Simulation summary

PET-OMAD-S (machine-learned potential) gives hexagonal PdTiGe in P-62m, #189 a cell volume of 137.1 Å³, a number of formula units Z of 3 and a volume per atom of 15.23 Å³.